{"formula": "C1 Ge2 Si1 Sn4", "sg": "Amm2", "xc": "PET-MAD-S 1.6 (machine-learned potential)", "unit cell volume (Z = 2) [Å³]": 399.8}
{"formula": "In1 Te1", "sg": "C2/m", "xc": "r²SCAN+D3(BJ)", "unit cell volume [Å³]": 857.0, "number of atoms in the cell": 24}
{"formula": "Sn3C2Ge", "sg": "P3m1", "xc": "PBEsol", "unit cell volume [Å³]": 232.2, "number of formula units Z": 2}
{"formula": "Mo1 Rh3 Zn2", "sg": "P4/mmm", "xc": "PBEsol", "unit cell volume (Z = 1) [Å³]": 81.22}
{"formula": "C1 N2 Nb4", "sg": "I4/mmm", "xc": "PBE", "unit cell volume [Å³]": 171.0, "number of formula units Z": 2, "volume per atom [Å³]": 12.22}
{"formula": "Al4 Ba1 Cd1 O8", "sg": "Imm2", "xc": "HSE06", "unit cell volume (Z = 2) [Å³]": 361.8, "volume per atom [Å³]": 12.92}
{"formula": "Cu3 Li1 O6 Ru2", "sg": "C2/m", "xc": "r2SCAN", "unit cell volume [Å³]": 265.4, "number of formula units Z": 2}
{"formula": "Nb2 O6 Pb1", "sg": "C2/m", "xc": "PBEsol", "unit cell volume [Å³]": 264.5, "number of formula units Z": 2}
{"formula": "Ba1 In1 O1", "sg": "P4/mmm", "xc": "r2SCAN", "unit cell volume (15 atoms) [Å³]": 348.2, "volume per atom [Å³]": 23.21}
{"formula": "As1 Ge1 In1 Si1", "sg": "Cc", "xc": "r2SCAN", "unit cell volume (Z = 4) [Å³]": 399.7}
{"formula": "Bi1 Hf2 S1", "sg": "P6₃/mmc", "xc": "r2SCAN", "unit cell volume (Z = 2) [Å³]": 167.1, "volume per atom [Å³]": 20.89}
{"formula": "O5 Ta1 V1", "sg": "P2₁/m", "xc": "PBE+D3(BJ)", "unit cell volume (Z = 2) [Å³]": 170.1}
{"formula": "Cd1 Pb1 Rb2 Te4", "sg": "I4̄2m", "xc": "BEEF-vdW", "unit cell volume (Z = 2) [Å³]": 640.6}
{"formula": "B1 K1 O2", "sg": "R3̄c", "xc": "r2SCAN", "unit cell volume (hexagonal axes, 72 atoms) [Å³]": 1020}
{"formula": "Li3SbTe4", "sg": "P-43m", "xc": "MACE-MPA-0+D3(BJ) (machine-learned potential)", "unit cell volume [Å³]": 234.9, "number of formula units Z": 1, "volume per atom [Å³]": 29.36}
{"formula": "Fe1 Mo1 P1", "sg": "Pnma", "xc": "PET-OMAD-S (machine-learned potential)", "unit cell volume [Å³]": 141.4, "number of formula units Z": 4}
{"formula": "Y2Pd2PBiO2", "sg": "P4mm", "xc": "PBEsol", "unit cell volume [Å³]": 144.6, "number of atoms in the cell": 8}
{"formula": "Sr2InN", "sg": "Cmcm", "xc": "r2SCAN", "unit cell volume (16 atoms) [Å³]": 417.9, "volume per atom [Å³]": 26.12}
{"formula": "Ge1 O4 Sn1", "sg": "I4̄", "xc": "optB86b-vdW", "unit cell volume [Å³]": 217.4, "number of formula units Z": 2}
{"formula": "Pd3 Pt3 Ti2", "sg": "P6₃/mmc", "xc": "PBEsol", "unit cell volume [Å³]": 234.1, "number of atoms in the cell": 16}
{"formula": "Al2 Au2 Cu1 Hf2 Zn1", "sg": "P4̄m2", "xc": "PET-MAD-S 1.6 (machine-learned potential)", "unit cell volume (8 atoms) [Å³]": 133.0}
{"formula": "As2 Ni3 Sb1 Sc3", "sg": "P6̄2m", "xc": "PBE", "unit cell volume [Å³]": 147.0, "number of formula units Z": 1}
{"formula": "Hf3VN", "sg": "Pm-3m", "xc": "rSCAN", "unit cell volume (Z = 1) [Å³]": 83.98}
{"formula": "P1 Rb1 Sn1", "sg": "R3m", "xc": "WC", "unit cell volume (hexagonal axes, Z = 3) [Å³]": 278.8}